Computed values

crystal & space group & case & experimental value & functional & remark & result \\
\hline
ThCr2Si2-type As2BaPd2 & #139 & - & - & PBE & - & heat of formation -0.76 eV atom⁻¹ \\
In2LiMgP3 & #119 & - & - & r²SCAN & - & D_calc 3.74 g/cm³; formation energy ΔEcp relative to the most competing phases 60 meV atom⁻¹; cohesive energy Ec 3.15 eV atom⁻¹ \\
FeIKO6 & #149 & - & - & r²SCAN & the magnetic order is undecided & largest atomic magnetic moment 1.67 Bohr magnetons; μ_0M_s 0.18 T; lowest energy among non-FM spin configurations, referenced to FM 0.0 meV per magnetic atom \\
trifluoroamine oxide & #186 & - & - & r2SCAN+D4 & - & average volume per atom 14.2 Å³ per atom \\
anticotunnite dirubidium sulfide & - & P_S center & - & r2SCAN+rVV10, against HSE06's band edges & - & energy separation between the deepest defect level and the nearest band edge 1.11 eV; donor depth below Ec 2.14 eV; acceptor ionization energy of the dopant 2.01 eV \\
titanium oxide sulfate & #85 & - & TiO(SO4) (orthorhombic, Pmn21): density = 2.96 g/cm³ & r2SCAN+D4 & - & D_calc 3.41 g/cm³; formation energy ΔEcp relative to the most competing phases 34 meV atom⁻¹ \\
CaZn2Al2 & I4/mmm & - & - & r²SCAN & - & incompressibility 69 GPa \\
Ir6LiMo & #25 & - & - & r²SCAN & - & average volume per atom 14.1 Å³ per atom \\
CdHgTe2 & #115 & - & - & LDA & - & mixing enthalpy with respect to F-43m CdTe and F-43m HgTe 3.914 meV atom⁻¹ \\
In5IrTh & #123 & - & - & r²SCAN & - & average volume per atom 23.9 Å³ per atom \\
AlB3N4 & #115 & (100) in-plane biaxial strain of -1.5% & - & PBEsol & - & theoretical VBM–CBM gap 2.98 eV \\
CrK3MnO8 & #160 & - & - & r²SCAN & - & D_calc 2.89 g/cm³; cohesive energy Ec 4.34 eV atom⁻¹ \\
mercury ejected from its lattice site in InAs under an applied strain of +2.5% & - & - & - & VASP (LDA) & - & knock-on threshold electron energy 373 keV; Frenkel energy 2.85 eV; activation energy for return 0.222 eV; relaxation volume of the pair -8.66 Å^3 \\
CuMnVO6 & P3 & - & - & r²SCAN & - & average volume per atom 9.5 Å³ per atom \\
Al2AsGaInP2Sb & #6 & SL with (m, n) = (1, 1) & - & PET-MAD-S 1.6 (machine-learned potential) & - & heat of formation -0.40 eV atom⁻¹ \\
As2BrCl6K & #63 & - & - & HSE06 & - & theoretical VBM–CBM gap 3.62 eV \\
BiSbSeTe2 & C2/m & - & - & PET-MAD-S 1.6+D3(BJ) (machine-learned potential) & - & polycrystalline shear modulus in the Voigt-Reuss-Hill approximation 14.61 GPa; aggregate Young's modulus Y (VRH) 36.62 GPa; Poisson's ratio from the Hill-averaged bulk and shear moduli 0.254 \\
tetragonal PbTiO3 & P4mm & at 8 GPa & - & HSE06 & - & theoretical VBM–CBM gap 2.71 eV \\
Ag & Im-3m & - & - & SCC-DFTB (tight binding) & - & density of states within about 0.2 eV of the Fermi energy 0.350 states/eV per atom; mean magnitude of the group velocity on the Fermi surface 11.50 10⁵ m/s; ΔE vs. FCC 13.11 meV atom⁻¹ \\
Br4GeMg & #166 & - & - & HSE06 & - & theoretical VBM–CBM gap 3.20 eV \\
C2WZr & #187 & - & - & PET-OMAD-S (machine-learned potential) & - & single-crystal elastic constant C44 140.3 GPa; Poisson's ratio from the Hill-averaged bulk and shear moduli 0.261; longitudinal sound speed in the polycrystalline material 6.696 km s⁻¹; speed of sound (shear waves, polycrystal) 3.810 km s⁻¹; Debye temperature from elastic constants 563.4 K \\
Li2GdPt2As2 & R-3m & - & - & r²SCAN & - & D_calc 9.28 g/cm³; cohesive energy Ec 4.47 eV atom⁻¹; electronic DOS g(EF) 0.17 per eV per atom \\
Cd3S3Se2Zn2 & #160 & - & - & r²SCAN & - & orientationally averaged effective hole mass (harmonic average) 0.416 m₀ \\
chalcopyrite N2NaP & #122 & (001) in-plane biaxial strain of -2.4% & - & PBEsol & - & static relative permittivity 9.1 \\